At the r2SCAN+U level, K3ZnNi2F9 (space group P4/mmm) shows an energy separation to the next valence band of the same spin of 0.33 eV.